First-principles data

Task: estimate the r²SCAN result for La<sub>2</sub>Mo<sub>4</sub>O<sub>15</sub> (P2<sub>1</sub>/c, monoclinic) (under biaxial strain of +0.5% in the (001) plane).
Answer: elastic strain energy 0.195 meV atom⁻¹ and average in-plane stress (tensile positive) 0.446 GPa

Q: What does BEEF-vdW give for BaCuO<sub>2</sub> (Cmmm, orthorhombic) (+1.6% [010] uniaxial strain)?
A: The elastic strain energy is 2.353 meV atom⁻¹ and the uniaxial stress (tension positive) is 3.029 GPa.

Task: estimate the r²SCAN result for LuMgNO (P4/mmm, tetragonal) (ε<sub>biax</sub> = +3% in the (110) plane, all other strains zero).
Answer: elastic strain energy 26.53 meV atom⁻¹ and average in-plane stress (tensile positive) 10.97 GPa

Q: What does GGA-PBEsol give for HP3-SiS<sub>2</sub> (under biaxial strain of -1.6% in the (100) plane)?
A: The elastic strain energy is 2.647 meV atom⁻¹ and the average in-plane stress (tensile positive) is -1.255 GPa.